First-principles data

compound & space group & method & result \\
\hline
CdZn$_{3}$Ge$_{4}$N$_{8}$ & P1 & DFT (PBEsol) & unit cell volume 188.2 Å³; number of formula units Z 1 \\
BaPtCd3 & I4mm & SevenNet-l3i5 (machine-learned potential) & cell volume V (Z = 2) 267.9 Å³ \\
Mo$_{2}$TaN$_{3}$ & R32 & MS-B86bl & volume of the conventional unit cell (hexagonal axes, 18 atoms) 186.1 Å³ \\
SrTa2O6 & P-31m & MACE-MPA-0 (machine-learned potential) & cell volume (9 atoms) 133.8 Å³ \\
NiPdGe & P4/nmm & PET-MAD-S 1.6 (machine-learned potential) & unit cell volume (Z = 2) 81.27 Å³ \\
Ni$_{4}$Ba$_{3}$Si$_{16}$ & I4/mmm & DFT (PBE) & unit cell volume (46 atoms) 809.6 Å³ \\
Zr3Pt2NiGe3 & Imm2 & hybrid DFT (HSE06) & volume of the unit cell 333.1 Å³; number of atoms in the cell 18; volume per atom 18.50 Å³ \\
Al$_{6}$BP$_{7}$ & R3m & PET-OMat-S (machine-learned potential) & unit cell volume (hexagonal axes, Z = 3) 823.6 Å³ \\
C$_{4}$H$_{4}$TlI$_{3}$N$_{2}$ & P$\bar{1}$ & r2SCAN+D3(BJ) & volume of the unit cell 580.5 Å³; number of formula units Z 2 \\
Mo$_{2}$Ba$_{4}$S$_{5}$O$_{3}$ & C2/m & PET-MAD-S 1.6 (machine-learned potential) & cell volume (28 atoms) 586.4 Å³ \\
double perovskite IrCuLa$_{2}$O$_{6}$ & P2$_{1}$/c & DFT (r2SCAN) & unit cell volume (Z = 2) 251.4 Å³; volume per atom 12.57 Å³ \\
In$_{2}$AuPd & P$\bar{3}$m1 & hybrid DFT (HSE06) & unit cell volume (Z = 1) 85.42 Å³ \\